First-principles data

CuPdSe2 (No. 2) / DFT (r2SCAN) / states at the Fermi level 0.44 per eV per atom
NaZn13-type BaCu13 / DFT (r2SCAN) / states at the Fermi level 0.33 per eV per atom
ScTiCo (P-62m) / DFT (r2SCAN) / states at the Fermi level 1.14 per eV per atom
Hf3Ni (No. 223) / DFT (r2SCAN) / states at the Fermi level 1.25 per eV per atom
YNi3B2 (No. 191) / DFT (r2SCAN) / states at the Fermi level 0.62 per eV per atom
Sr3Sn5 (No. 63) / DFT (r2SCAN) / states at the Fermi level 0.40 per eV per atom
Zr3Pd4Ga4 (No. 71) / DFT (r2SCAN) / states at the Fermi level 0.53 per eV per atom
Sc4MgZnAl2 (R-3m) / DFT (r2SCAN) / states at the Fermi level 0.63 per eV per atom